Computed values

Formula & Symmetry & Method & Conventional cell volume (10 atoms) [Å³] \\
\hline
Sc₅Ru₄In & P4/mmm & HSEsol+SOC & 170.1 \\